Computed values

We ran r2SCAN+rVV10 on In4Sn3O12 (001) [P-1] with a Nb (111) [Im-3m] overlayer and found that its shortest distance across is 2.01 Å and its interface dipole is -0.79 eV. When Pm-3m Sr3SnO(110) on R3m BaTiO3(11-20) is calculated with r2SCAN+rVV10, the shortest distance across is 2.49 Å and the interface dipole is -1.53 eV.